| Formula | Space group | System | Theory | Remark | Result |
|---|---|---|---|---|---|
| C15 ZrCo2 | - | ε_biax = +1.5% in the (001) plane | EAM (force field) | without LO-TO splitting | top zone-centre optical mode 370 cm^-1 |
| Y4O4S3 | Amm2 | - | r²SCAN | - | conduction-band Fröhlich electron–phonon coupling constant 1.78; conduction-band polaron binding energy 88 meV; electron-polaron mass m_pol 0.64 m₀; hole–LO-phonon Fröhlich coupling αh 2.27; hole polaron stabilization energy 110 meV; polaron mass for holes 1.6 m₀ |
| ErBi2O4Br | P4/mmm | - | r²SCAN | - | formation energy per atom -2.2 eV per atom |
| Bi6WO12 | R-3 | shear strain of +3% between the [1-100] and [11-20] directions | r²SCAN | without LO-TO splitting | top zone-centre optical mode 814 cm^-1 |
| RbDyS2 | R-3m | Dy(Rb) | r2SCAN+rVV10 with HSE06 band edges | further charges may be stable | ZPL position for hole capture by a center of charge +1 2.69 eV |
| ThIBr3 | C2/m | - | r2SCAN+rVV10 | - | number of electrons in occupied 6d states per Th atom 2.2; number of electrons in occupied 5f states per Th atom 0.6; Th 5f-band center vs. VBM (occupied states) -1.22 eV; number of electrons in occupied 5p states per I atom 5.2; I 5p-band center vs. VBM (occupied states) -1.12 eV; number of electrons in occupied 4p states per Br atom 5.2 |
| Cd4TeS3 | R3m | - | r2SCAN+rVV10 | - | electron eff. mass (ab plane) 0.12 m₀; effective electron mass in the c direction 0.15 m₀ |
| Fr3Co2Br8 | R-3m | - | r2SCAN+U+rVV10 | - | cobalt electric field gradient (Vzz) 0.23 ×10²¹ V/m²; asymmetry parameter of the electric field gradient at Co 0.00; size of the Co NMR quadrupolar coupling CQ 2.31 MHz; highest Co NQR frequency 0.495 MHz |
| LaNb7O12 | P21/c | C on O's site, site 2c at 0 0 0.5, in the growth that favours it most | r2SCAN with HSE06 band edges | further charges may be stable | formation energy E_f of the defect with charge 0 for a Fermi level at the top of the valence band 2.04 eV |
| CoS6F2 | P-1 | - | r2SCAN+rVV10 | - | hull distance 199 meV per atom; E_coh 3.36 eV per atom; mass per unit volume 2.98 g/cm3 |
| iridium in copper at 800 K | - | - | r²SCAN | - | grain-boundary segregation free energy ΔG_seg -0.123 eV; strongest segregation energy -0.261 eV; volume change per solute atom 3.79 Å^3 |
| Ca2SiO4 | P21/c | - | r²SCAN | - | one-dimensional rms displacement of Ca atoms at 0 K 0.047 Å; one-dimensional rms displacement of Si atoms at 0 K 0.042 Å; one-dimensional rms displacement of O atoms at 0 K 0.058 Å |
| YbHg(100) (Pm-3m)/IrF3(01-12) (R-3c) | - | - | r2SCAN+rVV10 | this method failed a lab check: work of separation | ideal work of separation (W_sep) 3.86 J/m² |
| Ti2V3Cr | R-3m | - | r²SCAN | - | lowest Γ-point phonon frequency excluding acoustic modes (imaginary reported as negative) 145.6 cm^-1 |
| Ba2Sc2O5 | P4/mmm | mobile electrons | HSE06 + spin-orbit coupling | - | (S²σ/τ)_max at T = 300 K 3.5 ×10¹⁰ W/(m K² s); (S²σ/τ)_max at T = 600 K 9.7 ×10¹⁰ W/(m K² s); (S²σ/τ)_max at T = 900 K 17 ×10¹⁰ W/(m K² s) |
| Mg3CdO4 | Pmm2 | lattice parameters set to Mg3ZnO4 values | LDA | - | calculated minimum direct energy gap 2.424 eV |
| Mg3Pt4Ge4 | Immm | - | r²SCAN | - | number of electrons in occupied 5d states per Pt atom 9.1; occupied Pt 5d band centre relative to EF -3.85 eV; number of electrons in occupied 4s states per Ge atom 1.5; occupied Ge 4s band centre relative to EF -9.01 eV; number of electrons in occupied 4p states per Ge atom 3.0; occupied Ge 4p band centre relative to EF -4.09 eV |
| Sr2Bi2O7 | Imma | neutral V(O), Wyckoff position 8h (0, 0.09, 0.27), in the O-rich limit | r²SCAN | - | formation energy before geometry optimization 2.31 eV; total moment difference (final − initial) 0.0 μ_B |
| SrCaCuZn | R3m | - | r2SCAN+rVV10 | - | DOS at the Fermi level 0.63 per eV per atom |
| Cs3TeF | Pm-3m | - | r2SCAN+rVV10 shifted to the HSE06 gap | - | zero-frequency electronic refractive index 1.97; electronic contribution to the dielectric constant 3.87; refractive index at a wavelength of 589 nm 2.08; Abbe number 11; direct absorption onset at α = 1 μm⁻¹ 3.18 eV; calculated absorption onset relative to the band gap 0.02 eV |
| HgCdTeSe | R3m | Li on Hg's site, in the growth that favours it most | r2SCAN+rVV10 with HSE06 band edges | - | formation energy E_f of the defect with charge 0 for a Fermi level at the top of the valence band 0.48 eV; formation energy E_f of the defect with charge -1 for a Fermi level at the top of the valence band 0.51 eV |
| K5LiO2S | P4/mmm | - | r2SCAN+rVV10 shifted to the HSE06 gap | - | calculated absorption onset relative to the band gap 0.29 eV; direct absorption onset at α = 10 μm⁻¹ 3.36 eV; absorption coefficient at 589 nm from direct transitions 0.00 per μm; photovoltaic efficiency limit of a 0.5 μm film from direct optical transitions 6.2 % |
| Na3BaSr2As2P | Amm2 | - | r2SCAN+rVV10 | - | mean Bader effective charge QB of Na 0.77 e; mean Bader effective charge QB of Ba 1.22 e; mean Bader effective charge QB of Sr 1.38 e; mean Bader effective charge QB of As -2.07 e; mean Bader effective charge QB of P -2.15 e |
| Cr2AlB | P63/mmc | +1.6% strain applied along the [11-20] axis | LDA | - | cell volume per atom 11 Å³/atom |
| V3Rh3Pd2 | Pmmm | - | r²SCAN | - | V 3d projected DOS at the Fermi level (states/eV per V atom) 1.11; Rh 4d projected DOS at the Fermi level (states/eV per Rh atom) 0.57; Pd 4d projected DOS at the Fermi level (states/eV per Pd atom) 0.27 |
| MgPtZn2 | Pmmn | - | r²SCAN | - | interband contribution to ε2 at 0.5 eV 58; interband contribution to ε2 at 0.75 eV 46; interband contribution to ε2 at 1 eV 34; interband contribution to ε2 at 1.25 eV 27; interband contribution to ε2 at 1.5 eV 18; interband contribution to ε2 at 2 eV 11 |
| CaCu5-type SrCu5 | - | - | r²SCAN | - | incompressibility 92 GPa |
| BaBi2B4O10 | P21/c | N on O's site, site 4e at 0.13 0.66 0.4 | r2SCAN with HSE06 band edges | further charges may be stable | unpaired electron count at charge 0 1; unpaired electron count at charge -1 0.00 |
| Zr5Sn3S | P63/mcm | neutral Sn vacancy, 36-atom cell | r²SCAN | - | DOS within ~0.4 eV of EF 0.543 states/eV per atom |
| C8H22N2O7 | P21 | - | r2SCAN + spin-orbit coupling | - | magnitude of the valence-band spin splitting 1 meV; conduction-band spin splitting 0.00 meV |
| C6H6AgNO3S | P21/c | V(Ag) | r2SCAN+rVV10 with HSE06 band edges | further charges may be stable | charge-state transition level (0/−1) referenced to the VBM 1.54 eV; charge-state transition level (0/−1) under the CBM 2.69 eV |
| half-Heusler LiGaSi | - | temperature: 600 K | r²SCAN | - | median phonon MFP for thermal transport 32 nm; median speed of heat-carrying phonons 3.3 km/s; median relaxation time of heat-carrying phonons 6.8 ps |